Computed values

| Compound | Space group | System | Functional | Maximum atomic moment m_max within PBEsol+U+V [Bohr magnetons] |
|---|---|---|---|---|
| silver manganese iron selenide AgMn2FeSe4 | I-42m | element: Fe | PBEsol+U+V (U and V by linear response) | 4.39 |
| V2SbO6 | P42/mnm | element: V | PBEsol+U+V (U and V by linear response) | 1.53 |
| magnesium manganese chloride MgMn2Cl6 | C2/m | element: Mn | PBEsol+U+V (U and V by linear response) | 4.49 |
| Mn3GeS4 | I4/mmm | element: Mn | PBEsol+U+V (U and V by linear response) | 4.46 |